r2SCAN gives HfNbMoGa2 in Cmmm a density of 10.05 g/cm³, an energy above competing phases of 48 meV/atom, a cohesive energy of 5.22 eV/atom and a states at Fermi level of 0.37 per eV per atom.
r2SCAN gives manganese iron boride (MnFeB$_{2}$) in Pmc2$_{1}$, no. 26 a density of 6.61 g/cm³, an energy above competing phases of 18 meV/atom, a cohesive energy of 5.44 eV/atom and a states at Fermi level of 0.46 per eV per atom.
PBEsol predicts that Sn6SSeTe4 in Cm, #8 has a density of 5.659 g/cm³, a mean distance to the nearest neighbour of 2.880 Å, a lattice constant a of 21.69 Å, a lattice constant b of 4.154 Å, a lattice constant c of 9.130 Å and a β of the conventional cell of 107.9 °.
r2SCAN gives yttrium magnesium tin oxide (Y$_{2}$MgSnO$_{6}$) in P2$_{1}$/c, no. 14 a density of 5.80 g/cm³, an energy above competing phases of 26 meV/atom and a cohesive energy of 6.13 eV/atom.
PBEsol predicts that Nb$_{7}$Sn intermetallic in I4/mmm, no. 139 has a density of 8.880 g/cm³, a mean distance to the nearest neighbour of 2.820 Å, a lattice constant a of 4.649 Å, a lattice constant c of 13.31 Å and a mean distance from the Nb site to its first shell of neighbours of 2.983 Å.
r2SCAN+rVV10 predicts that melt-quenched amorphous As-Se-Te (40 at.% Se and 20 at.% Te, balance As) (remark: a learned potential made the glass) has a density of 4.79 g/cm³.
HSE06 gives In3Ga2Al2Sb7 in I-4m2 a density of 5.220 g/cm³, a mean distance to the nearest neighbour of 2.719 Å, a lattice constant a of 4.465 Å, a lattice constant c of 44.37 Å and a mean distance from the Sb site to its 4 nearest neighbours of 2.739 Å.
r2SCAN predicts that Nb2VS4 in P21/m has a density of 4.52 g/cm³, an energy above competing phases of 73 meV/atom, a cohesive energy of 5.48 eV/atom and a states at Fermi level of 0.51 per eV per atom.
r2SCAN+U predicts that Li$_{5}$Ni$_{2}$(PO$_{4}$)$_{3}$ in P2$_{1}$/m, no. 11 has a density of 3.10 g/cm³ and an energy above competing phases of 133 meV/atom.
r2SCAN gives strontium yttrium nickel oxide (SrYNiO$_{4}$) in I4mm, no. 107 a density of 5.89 g/cm³, a cohesive energy of 5.78 eV/atom and a states at Fermi level of 0.083 per eV per atom.
r2SCAN+rVV10 predicts that yttrium cobalt gallium telluride (YCoGaTe$_{5}$) in C2/m, no. 12 has a density of 6.43 g/cm³, an energy above competing phases of 46 meV/atom, a cohesive energy of 3.78 eV/atom and a states at Fermi level of 0.21 per eV per atom.
r2SCAN+rVV10 predicts that melt-quenched amorphous As$_{0.44}$Se$_{0.36}$Si$_{0.2}$ (remark: a learned potential made the glass) has a density of 3.90 g/cm³.
a learned potential gives melt-quenched amorphous silicon yttrium aluminum oxynitride (Y/(Si+Y+Al) = 0.31, Al/(Si+Y+Al) = 0.14, N/(N+O) = 0.31) a density of 3.579 g/cm³, a number density of 77.628 atoms/nm³ and a mean coordination of the cations of 4.806.
r2SCAN predicts that LaV$_{3}$SiBi in P$\bar{6}$m2, no. 187 has a density of 7.05 g/cm³, an energy above competing phases of 574 meV/atom, a cohesive energy of 4.35 eV/atom and a states at Fermi level of 0.38 per eV per atom.
r2SCAN predicts that MnCd2In4Pb2 in Immm has a density of 8.34 g/cm³, a cohesive energy of 2.21 eV/atom and a states at Fermi level of 0.451 per eV per atom.
r2SCAN+U+rVV10 predicts that Co$_{2}$ClF$_{3}$ in C2/m, no. 12 has a density of 3.91 g/cm³ and an energy above competing phases of 48 meV/atom.